Calculated properties

Crystal; Space group; Case; Functional; Remark; Result
GdYPd6In; #156; -; DFT-HSE06; -; "electronic DOS in a window of about ±0.4 eV centered on the Fermi energy 0.284 states/eV per atom; degree of spin polarisation around EF 2.70 %; shear modulus (VRH average) 22.56 GPa; modulus of elasticity (Hill average) 63.39 GPa; highest zone-center phonon frequency of the computed cell 256.0 1/cm; maximum spin magnetic moment on a single atom 7.091 Bohr magnetons"
Ti2Cr; #63; -2.4% axial strain in the [010] direction; DFT-PBEsol; -; theoretical band gap 0.0 eV
Sr2Sc2(B2O5)(BO3)2; #2; vacancy on the Sr sublattice (V_Sr); r2SCAN with HSE06 band edges; further charges may be stable; "(2−/−) thermodynamic transition level above the valence band edge 1.95 eV; (2−/−) thermodynamic transition level below the conduction band edge 4.52 eV"
V6RuMo; #38; -; MACE-MPA-0 (machine-learned potential); -; volume 14 Å3/atom
BaNiAl4; #51; -; DFT-r2SCAN; -; "EFG Vzz (Ba) -6.58 ×10²¹ V/m²; EFG asymmetry parameter η at the Ba site 0.40; Ba NQCC (absolute value) 37.5 MHz; maximum barium nuclear quadrupole resonance (NQR) frequency 19.3 MHz; EFG Vzz (Ni) -1.33 ×10²¹ V/m²; EFG asymmetry parameter η at the Ni site 0.55"
zinc-blende CaTe; -; -; r2SCAN+rVV10; -; magnetization M 0.0 μB per atom
Zr3S; #82; -; DFT-r2SCAN; -; "interband imaginary permittivity ε″ at 0.5 eV 76; interband imaginary permittivity ε″ at 0.75 eV 54; interband imaginary permittivity ε″ at 1 eV 40; interband imaginary permittivity ε″ at 1.25 eV 36; interband imaginary permittivity ε″ at 1.5 eV 32; interband imaginary permittivity ε″ at 2 eV 25"
SrPd4CuSb2; R-3m; -; DFT-r2SCAN; -; "interband imaginary permittivity ε″ at 3 eV 7.1; interband imaginary permittivity ε″ at 5 eV 5.7"